First-principles data

According to DFT-LDA, ZrP₂ in P6/mmm has a unit cell volume (Z = 1) of 46.82 Å³ and a volume per atom of 15.61 Å³.
At the r2SCAN meta-GGA level, MgCdZnS₃ in P3m1 shows a volume of the unit cell of 135.0 Å³ and a number of atoms in the cell of 6.
According to SevenNet-0 (machine-learned potential), Sr2CuO3 in Immm has a unit cell volume of 178.9 Å³ and a number of atoms in the cell of 12.
According to r2SCAN meta-GGA, GaAg3 in Pm-3m has a cell volume V of 67.84 Å³ and a number of formula units Z of 1.